DFT results

formula & space group & theory & remark & result \\
\hline
rhombohedral W$_{2}$V$_{6}$Ti$_{3}$Ta & R3m & r2SCAN meta-GGA & - & cell volume (hexagonal axes) 552.0 Å³; number of atoms in the cell 36 \\
trigonal Zn$_{2}$Co$_{2}$Si & P$\bar{3}$m1 & HSE06 hybrid DFT & - & conventional cell volume (5 atoms) 63.62 Å³ \\
LiAu & P2/m & DFT (PBEsol) & - & unit-cell volume (Z = 3) 90.14 Å³; volume per atom 15.02 Å³ \\
monoclinic SnGeO$_{3}$ & Cm & MACE-MPA-0 (machine-learned potential) & - & cell volume (Z = 4) 294.1 Å³; volume per atom 14.70 Å³ \\
rhombohedral WLu$_{6}$O$_{12}$ & R$\bar{3}$ & r2SCAN meta-GGA & - & volume of the conventional unit cell (hexagonal axes) 727.9 Å³; number of formula units Z 3 \\
Na4WO5 & P-1 & r2SCAN meta-GGA & - & unit cell volume (20 atoms) 237.4 Å³ \\
monoclinic NbScS$_{4}$ & P2/c & HSE06 hybrid DFT & - & unit cell volume 254.2 Å³; number of formula units Z 2 \\
β1-AlCu$_{3}$ & Fm$\bar{3}$m & DFT (PBE) & - & conventional cell volume (16 atoms) 201.2 Å³; volume per atom 12.58 Å³ \\
cubic Ge$_{2}$Si & Fm$\bar{3}$m & HSE06 hybrid DFT & doubtful: it relaxed to a cell whose proportions differ from the given one's by over 8% & cell volume (Z = 4) 232.5 Å³; volume per atom 19.38 Å³ \\
orthorhombic Ni$_{2}$Li$_{2}$O$_{3}$ & Pmmm & r2SCAN meta-GGA & - & unit cell volume (Z = 1) 64.54 Å³; volume per atom 9.220 Å³ \\
HfNi2P2 & P-3m1 & HSE06 hybrid DFT & - & unit cell volume 70.65 Å³; number of formula units Z 1 \\
rhombohedral Bi$_{4}$Sn$_{2}$TeSe & R3m & r2SCAN+rVV10 & - & unit cell volume (hexagonal axes) 784.6 Å³; number of formula units Z 3 \\
Ca2MnWO6 & P21/c & r2SCAN meta-GGA & - & cell volume V 238.8 Å³; number of formula units Z 2 \\
trigonal Ga$_{4}$YbSrH$_{4}$ & P$\bar{3}$m1 & r2SCAN meta-GGA & - & volume of the unit cell (Z = 1) 146.0 Å³ \\
cubic BiCoTh & F$\bar{4}$3m & r2SCAN meta-GGA & - & unit-cell volume (12 atoms) 287.3 Å³ \\
monoclinic C$_{22}$H$_{8}$NiO$_{6}$S$_{12}$ & P2$_{1}$/c & MACE-MPA-0+D3(BJ) (machine-learned potential) & - & unit cell volume (Z = 2) 1463 Å³; volume per atom 14.93 Å³ \\
orthorhombic Bi$_{2}$Zr$_{2}$ZnMg & Imma & DFT (PBEsol) & - & conventional cell volume 552.5 Å³; number of atoms in the cell 24 \\
CuAu-ordered InGaSb$_{2}$ & P$\bar{4}$m2 & MS2 & - & cell volume V 125.2 Å³; number of formula units Z 1 \\
orthorhombic ordered Hg$_{0.25}$Cd$_{0.75}$Te & Amm2 & CHGNet 0.3.0 (machine-learned potential) & - & cell volume (16 atoms) 586.6 Å³ \\
ZrPtPdZn & Imm2 & MS-B86bl & - & cell volume 130.5 Å³; number of formula units Z 2 \\
tetragonal PtSe & P4$_{2}$/mmc & r2SCAN+rVV10 & - & conventional cell volume (4 atoms) 85.40 Å³ \\
Mg2Mn2S3Te & Pm & HSE06 hybrid DFT & - & volume of the unit cell (8 atoms) 175.9 Å³ \\
Ag8Al & I4/mmm & r2SCAN meta-GGA & - & unit cell volume (Z = 2) 306.5 Å³; volume per atom 17.03 Å³ \\
monoclinic Sn$_{5}$PbTe$_{6}$ & C2/m & r2SCAN meta-GGA & - & unit-cell volume (24 atoms) 786.8 Å³ \\
cubic Ir$_{2}$TaMg & Fm$\bar{3}$m & DFT (PBEsol) & - & cell volume (Z = 4) 245.1 Å³ \\
orthorhombic Cu$_{5}$Si$_{2}$ & Cmcm & r2SCAN meta-GGA & - & unit-cell volume (Z = 4) 349.4 Å³ \\
orthorhombic Zn$_{8}$Cu$_{2}$Pt & Imm2 & r2SCAN meta-GGA & - & volume of the unit cell (Z = 2) 305.6 Å³ \\
rhombohedral bismuth telluride & R$\bar{3}$m & PET-OMATPES (a learned potential that was trained on r2SCAN), at its own relaxed structure and not DFT's & - & conventional cell volume (hexagonal axes, 15 atoms) 546.6 Å³; volume per atom 36.44 Å³ \\
Sr2CaTeO6 & P21/c & r2SCAN meta-GGA & - & conventional cell volume 279.0 Å³; number of atoms in the cell 20; volume per atom 13.95 Å³ \\
tetragonal ScBaGeF & P4/nmm & r2SCAN meta-GGA & - & unit cell volume 202.4 Å³; number of atoms in the cell 8; volume per atom 25.30 Å³ \\
tetragonal Ni$_{4}$Ta$_{3}$ & I4/mmm & DFT (PBEsol) & - & cell volume 189.2 Å³; number of atoms in the cell 14; volume per atom 13.52 Å³ \\
monoclinic BiK$_{6}$SbO$_{8}$ & P2 & DFT (PBEsol) & - & volume of the unit cell 267.5 Å³; number of formula units Z 1 \\